First-principles data

Compound & Symmetry & Method & Result \\
\hline
Zn$_2$Cd$_2$STe$_3$ & No. 38 & HSE06 hybrid DFT & cell volume V (16 atoms) 472.6 Å³; volume per atom 29.54 Å³ \\
magnesium manganese indium bromide MgMnIn$_2$Br$_6$ & No. 2 & r2SCAN+U+rVV10 & cell volume V (10 atoms) 286.9 Å³; volume per atom 28.69 Å³ \\
NaBaSnTaO6 & P42/mmc & HSE06 hybrid DFT & cell volume V 525.6 Å³; number of atoms in the cell 40 \\
SbAl$_3$N$_2$P$_2$ & No. 156 & PET-OMat-S (machine-learned potential) & volume of the unit cell (Z = 1) 127.8 Å³ \\